Calculated properties

rev-vdW-DF2 run on NiGaSn (space group F-43m) finished: volume of the conventional unit cell (Z = 4) = 211.8 Å³, volume per atom = 17.65 Å³
GGA-PBE run on HfSn3F10 (space group Pmmm) finished: volume of the conventional unit cell = 196.7 Å³, number of formula units Z = 1
PET-MAD-S 1.6+D3(BJ) (machine-learned potential) run on Li2TeI6 (space group R-3) finished: volume of the conventional unit cell (hexagonal axes, 27 atoms) = 929.5 Å³, volume per atom = 34.43 Å³
SevenNet-l3i5 (machine-learned potential) run on BaTi2AlO6 (space group Cm) finished: volume of the conventional unit cell = 228.5 Å³, number of atoms in the cell = 20
r2SCAN+U run on KBa2CoO5 (space group I4/mcm) finished: volume of the conventional unit cell = 624.2 Å³, number of formula units Z = 4, volume per atom = 17.34 Å³
r²SCAN run on CuAu14In (space group Amm2) finished: volume of the conventional unit cell = 557.4 Å³, number of formula units Z = 2
r²SCAN run on α-RbN3 (space group I4/mcm) finished: volume of the conventional unit cell = 298.1 Å³, number of atoms in the cell = 16
r²SCAN run on pyrite-type platinum diphosphide finished: volume of the conventional unit cell (Z = 4) = 187.7 Å³
LDA run on Sn2GeSi (space group P3m1) finished: volume of the conventional unit cell = 109.6 Å³, number of formula units Z = 1, volume per atom = 27.39 Å³
HSE run on La2Ni2Zn (space group C2/m) finished: volume of the conventional unit cell = 206.2 Å³, number of formula units Z = 2
r²SCAN run on calcium magnesium oxide (CaMgO2) (space group Fd-3m) finished: volume of the conventional unit cell = 735.4 Å³, number of formula units Z = 16
r2SCAN+rVV10 run on ZnRbPS4 (space group I-4) finished: volume of the conventional unit cell (Z = 2) = 355.5 Å³
MACE-MPA-0+D3(BJ) (machine-learned potential) run on Rb6Tl3AsP2 (space group C2) finished: volume of the conventional unit cell (24 atoms) = 881.3 Å³, volume per atom = 36.72 Å³
r²SCAN run on Hf3CaC2N2 (space group P6_3/mmc) finished: volume of the conventional unit cell (16 atoms) = 204.2 Å³, volume per atom = 12.76 Å³
GGA-PBE run on cesium hexabromostannate (Cs2SnBr6) (space group Fm-3m) finished: volume of the conventional unit cell = 1426 Å³, number of atoms in the cell = 36
r²SCAN run on InNb4C2Te (space group P-6m2) finished: volume of the conventional unit cell (8 atoms) = 128.3 Å³